| Crystal | Space group | Method | Aluminum 3p occupation number per atom | Occupied Al 3p band center relative to the Fermi level [eV] |
|---|---|---|---|---|
| La3NiAl | P42/mnm | r²SCAN | 2.1 | -1.58 |